Calculated properties

| Crystal | Symmetry | System | Functional | Result | measured |
|---|---|---|---|---|---|
| La3Mg3Zn8 | Immm | - | r2SCAN | bare conduction-electron plasma energy E$_{p}$ 3.07 eV; unscreened plasma energy (minimum over polarisation directions) 2.59 eV; lowest plasmon energy ħω_pl 12.14 eV; LSPR quality factor −ε′/ε″ (λ = 633 nm) 0.43; solar-weighted absorptance of an optically thick sample 35 %; daylight transmittance of a 10 nm film 23 % | - |
| CaPbS$_{2}$ | I4$_{1}$/amd, No. 141 | - | r2SCAN | hole effective mass in the lightest direction 0.20 m_e; largest principal effective mass of holes 7.51 m_e; hole density-of-states effective mass 1.79 m_e; splitting between the top two valence bands at the VBM 0.17 eV; smallest energy separation to the next band among states near the valence band maximum 0.00 eV; energy separation between the VBM and the opposite-spin valence band edge 0.00 eV | - |
| SrNa6F8 | R-3 | - | B3LYP | theoretical E$_{g}$^dir 7.917 eV | - |
| NaLi$_{2}$AcP$_{2}$ | P$\bar{3}$m1, No. 164 | - | PBEsol | elastic-constant Debye temperature T$_{D}$ 369.2 K | - |
| Mg$_{3}$GaAl | Immm, No. 71 | - | r2SCAN | CIE L* 90; colour parameter a* 0.00; CIELAB b* -1; chroma C* 1 | - |
| KCdAsF$_{6}$ | P312, No. 149 | - | r2SCAN | E$_{hull}$ 152 meV atom⁻¹; cohesive energy per atom 3.51 eV atom⁻¹; mass density 3.57 g/cm3 | - |
| Mo2SiGe3 | Cm | neutral Ge vacancy (next to 5 Ge and 5 Mo), 36-atom cell | LDA | electronic density of states near the Fermi level (within about 0.4 eV) 0.381 states/eV per atom | - |
| CaWO$_{4}$ (calcium tungsten oxide) | I4$_{1}$/a, No. 88 | - | HSE06 | unit-cell parameter a 5.263 Å; unit cell dimension c 11.40 Å; mass density 6.055 g/cm3; mean nearest-neighbour distance 1.893 Å; shortest interatomic distance 1.780 Å | a = 5.242, c = 11.372 Å (scheelite, 298 K, X-ray diffraction), density 6060 kg/m³ |